1. KFeSe2 in No. 122: r2SCAN+rVV10 magnetic moment 0.00 μB/formula unit
2. HfFe4Ni15 in No. 123: r2SCAN meta-GGA magnetic moment per formula unit 21.58 μB
3. CuTcO4 in I-4: r2SCAN+U total magnetic moment 0.00 μB per formula unit
4. KCd6As4 in No. 166: r2SCAN meta-GGA net magnetic moment 0.00 μB per formula unit
5. K2BeZnP2 in No. 187: r2SCAN+rVV10 magnetic moment per formula unit 0.00 μB
6. C28H30MnN6O8S2 in No. 2: r2SCAN+rVV10 magnetic moment 4.99 μB/formula unit
7. YInO3 in No. 62: HSE06 hybrid DFT total magnetic moment 0.00 μB/formula unit
8. Ta2Ni3Si in No. 194: DFT (PBEsol) total magnetic moment 0.00 μB per formula unit
9. V5Ge3 in No. 140: r2SCAN meta-GGA magnetic moment 0.00 μB per formula unit
10. RbLiUBr5 in No. 15: r2SCAN+U net moment 3.00 μB/formula unit
11. Ga2Zr7N7 in No. 129: r2SCAN meta-GGA magnetic moment 0.00 μB/formula unit
12. V2FeC2 in Cmc21: TPSS (remark: another spin order may be lower) magnetic moment per formula unit 1.43 μB